When Rb₃CmV₂O₈ (P3̄m1, #164) is calculated with r²SCAN, the electron mass (in the ab plane) is 1.6 m_e and the electron mass (along c) is 3.5 m_e. We ran r²SCAN on scandium metaphosphate (ScP₃O₉) (Cc, #9) and found that its electron mass (along c) is 4.4 m_e, its electron mass (along b) is 12 m_e and its electron mass (normal to the bc plane) is 14 m_e. We ran r2SCAN+U on Rb2Co2O3 (Pnma) and found that its electron mass (along b) is 0.77 m_e, its electron mass (along a) is 0.80 m_e and its electron mass (along c) is 0.90 m_e. We ran r²SCAN on Li₂SrTiO₄ (P3₁21, #152) and found that its electron mass (in the ab plane) is 0.99 m_e and its electron mass (along c) is 0.85 m_e. We ran r²SCAN on SrPt(PO₄)₂ (C2/c, #15) and found that its electron mass (along b) is 1.0 m_e, its electron mass (at 20° from the normal to the ab plane) is 6.8 m_e and its electron mass (along [10−1]) is 40 m_e. When ordered Ba₀.₅Ca₀.₅Te (P6₃/mmc, #194) is calculated with r2SCAN+rVV10, the electron mass (in the ab plane) is 0.57 m_e and the electron mass (along c) is 0.38 m_e. We ran r²SCAN on Tl6Si2O7 (P-3) and found that its electron mass (in the ab plane) is 0.36 m_e and its electron mass (along c) is 0.78 m_e. We ran r2SCAN+rVV10 on CsMnP (P4/nmm, #129) and found that its electron mass (in the ab plane) is 0.50 m_e and its electron mass (along c) is 1.2 m_e.